1. BeHg3Se4 (I-42m, No. 121): r²SCAN+rVV10 mean Hg on-site force constant 69 N/m, mean Be on-site force constant 102 N/m, mean Se on-site force constant 123 N/m
2. In2CdCu2Se5 (Cm, No. 8): r²SCAN+rVV10 mean Cu on-site force constant 62 N/m, mean Cd on-site force constant 90 N/m, mean In on-site force constant 134 N/m, mean Se on-site force constant 128 N/m
3. TiNa2OS2 (P21/c, No. 14): r2SCAN mean Na on-site force constant 33 N/m, mean Ti on-site force constant 410 N/m, mean O on-site force constant 207 N/m, mean S on-site force constant 116 N/m
4. AgTl2I3 (R-3, No. 148): r²SCAN+rVV10 mean Tl on-site force constant 21 N/m, mean Ag on-site force constant 31 N/m, mean I on-site force constant 40 N/m